Calculated properties

Task: estimate the r²SCAN result for CaCoN in P4$_{2}$/mmc.
Answer: ΔH$_{f}$ -0.71 eV atom⁻¹

Q: What does r²SCAN give for Sr$_{3}$La$_{2}$Sn$_{3}$ in P6$_{3}$/mcm?
A: The ΔH$_{f}$ is -0.78 eV atom⁻¹.

Task: estimate the HSE result for BiMgO$_{2}$Br in Cmcm.
Answer: ΔH$_{f}$ -1.68 eV atom⁻¹

Q: What does GGA-PBEsol give for AsB3N4 in P-43m?
A: The ΔH$_{f}$ is -0.07 eV atom⁻¹.

Q: What does HSE give for ZnSi(BO3)2 in R-3?
A: The ΔH$_{f}$ is -2.36 eV atom⁻¹.

Q: What does r2SCAN+rVV10 give for SrGaGeH in P3m1?
A: The ΔH$_{f}$ is -0.61 eV atom⁻¹.

Task: estimate the r2SCAN+U result for FeMoO₄Cl in P4/nmm.
Answer: ΔH$_{f}$ -1.70 eV atom⁻¹

Q: What does r²SCAN give for B3 zinc monoxide?
A: The ΔH$_{f}$ is -1.63 eV atom⁻¹.
Experiment gives ZnO (hexagonal, P63mc) a formation enthalpy of -348 kJ/mol (293 K).

Task: estimate the r²SCAN result for Ni$_{5}$GaSb in P4/mmm.
Answer: ΔH$_{f}$ -0.18 eV atom⁻¹

Task: estimate the HSE result for KGd4O2N3 in R-3m.
Answer: ΔH$_{f}$ -2.06 eV atom⁻¹

Q: What does r2SCAN+U give for K2FeIO6 in P-3m1?
A: The ΔH$_{f}$ is -1.20 eV atom⁻¹.

Task: estimate the GGA-PBEsol result for LiYO$_{2}$ in Pnma.
Answer: ΔH$_{f}$ -3.00 eV atom⁻¹

Task: estimate the r²SCAN result for Li2SrSiO4 in P3121.
Answer: ΔH$_{f}$ -2.90 eV atom⁻¹

Task: estimate the GGA-PBEsol result for TiTaB2 in P4/mmm.
Answer: ΔH$_{f}$ -0.56 eV atom⁻¹

Q: What does r²SCAN give for RbInO$_{2}$ in R-3m?
A: The ΔH$_{f}$ is -1.74 eV atom⁻¹.

Task: estimate the LDA result for Y$_{3}$LuNi$_{4}$Sb$_{4}$ in P-43m.
Answer: ΔH$_{f}$ -0.98 eV atom⁻¹